Compound	Space group	System	Method	Remark	Result	experiment
ZnAl3GeN5	P1, triclinic	-	r2SCAN, of the electrons alone, at long wavelengths	-	optical birefringence 0.033; refraction index 2.162	-
BiCu2O4	I41/a, tetragonal	gap: HSE06, wavelength: 193, period: 100, width: 30, height: 200	Meep, on r2SCAN+U with the gap of HSE06	-	extinction ratio of the wire grid at 193 nm 50.7 dB; 193 nm transmittance as a wire-grid polarizer 18 %	-
Sr7Ag2Al6F34	C2/m, monoclinic	-	r²SCAN	-	volume per atom 12.8 Å3/atom	-
Ti2AlSn	I-4m2, tetragonal	-	r²SCAN	-	unscreened intraband plasma energy 3.66 eV; lowest of the three principal unscreened plasma energies 3.58 eV; lowest bulk plasmon energy 16.36 eV; solar absorptance at zero transmittance 47 %; luminous transmittance of a 10 nm thick film 25 %; spectral width of the hyperbolic regime 0.00 eV	-
AgZnAsO4	I-4, tetragonal	-	r²SCAN	-	volume per atom 14.6 Å3/atom	-
ZrFe2P2	I4/mmm	-	r²SCAN	-	Zr 4d PDOS at EF (states/eV/Zr atom) 0.47; Fe 3d PDOS at EF (states/eV/Fe atom) 0.51; P 3p PDOS at EF (states/eV/P atom) 0.065	-
Ba3NiTa2O9	P-3m1, trigonal	-	r2SCAN+U	-	G-modulus 86.8 GPa; Young's modulus E 219 GPa; Poisson coefficient 0.26; ρ 7.95 g/cm3; modulus of hydrostatic compression 154 GPa; universal anisotropic index 0.14	density = 8.017 g/cm³ (1:2 ordered hexagonal perovskite, theoretical density from lattice parameters)
Ca6PdSi2	P-62m, hexagonal	start: r²SCAN	G₀W₀@r2SCAN	-	inelastic lifetime τ of 2 eV electrons in the G0W0 approximation 4.2 fs; electron IMFP at 2 eV (G0W0) 0.8 nm; τh at 2 eV (G₀W₀) 2.0 fs; hole IMFP at 2 eV (G0W0) 0.5 nm; electron IMFP at 5 eV (G0W0) 0.2 nm	-
InCrSnF6	P3m1, trigonal	-	r2SCAN+U+rVV10	-	hydrostatic pressure coefficient of the energy gap -184 meV/GPa; calculated volumetric deformation potential of the energy gap 3.50 eV; calculated dE_g^dir/d ln V 3.50 eV; d ln μ/d ln V of the magnetic moment μ -0.01; modulus of hydrostatic compression 19.0 GPa	-
VCoAs	P-62m, hexagonal	-	r²SCAN	-	4p-projected electron count per As site in the occupied bands 3.8; occupied As 4p band center relative to the Fermi level -5.12 eV	-
NaAgMn2Cl6	R3, rhombohedral	-	HSE06	-	maximum absolute local magnetic moment on Mn (atomic-sphere integration) 4.50 Bohr magnetons	-
Ga(HF2)F2	C2/c, monoclinic	-	HSE06	-	calculated lowest direct bandgap 8.17 eV; calculated fundamental gap including spin–orbit effects 8.17 eV	-
Y2NbVO8	I-4	-	HSE06+BSE	-	binding energy Eb of the lowest-energy direct exciton 1.023 eV; lowest dipole-allowed exciton energy 3.658 eV; 589 nm refractive index with excitonic contributions included 2.246	-
CoO	F-43m, cubic	spins tetrahedral	LDA	-	net magnetic moment μ 0.00 μ_B/atom	-
Na3IrH6	Pnma, orthorhombic	-	r²SCAN	-	position of the strongest infrared absorption band 1624 cm^-1; infrared intensity IIR of the strongest IR-active phonon 2809 km/mol; summed IR intensity ΣI_IR 8270 km/mol; highest polar longitudinal optical phonon frequency 2142 cm^-1	-
hexagonal Pd2Ge	P-62m	-	revTPSS	-	E_f -0.61 eV/atom	-
BiVO3F	P21/c	-	r2SCAN+U	-	magnitude of the V spin magnetic moment with spin-orbit coupling 0.73 Bohr magnetons; net spin magnetic moment including spin–orbit interaction 1.00 μB per formula unit	-
Rb2ScPu3O12	C2	-	r²SCAN	-	hole mass mh at 21 degrees from [101] 8.3 m_e; b-axis hole effective mass 10 m_e; hole mass mh at 11 degrees from [10−1] 46 m_e	-
defect chalcopyrite HgGa2S4	-	-	r²SCAN	-	G-modulus 23 GPa; Young's modulus E 59 GPa	-
Ni13Ga9	C2/m	-	r²SCAN	-	ρλ product along the least favorable axis 27.0 ×10⁻¹⁶ Ω m²	-
InGaAl2B2Sb6	C2, monoclinic	-	GGA-PBEsol	-	incompressibility 61 GPa	-
W8AlC3	P422	-	MACE-MPA-0 (machine-learned potential)	doubtful: the cell and its end members may not have kept one structure	ΔH_mix relative to W2Al (I4/mcm) and W2C (I4/mcm) 66.55 meV per atom	-
Sr2YRuO6	P21/c	-	r²SCAN	-	nearest-neighbour Ru–O distance 1.96 Å; nearest-neighbour Y–O distance 2.22 Å; nearest-neighbour Sr–O distance 2.53 Å	-
Bi2O3	Fd-3m, cubic	-	r²SCAN	-	ε∞ 4.90; lowest optic-mode frequency ω_opt,min 36 cm^-1; ω_max(Γ) with LO–TO splitting 706 cm^-1; lowest IR-active phonon frequency 188 cm^-1; width of the negative-permittivity region between 30 and 330 cm⁻¹ 102 cm^-1	-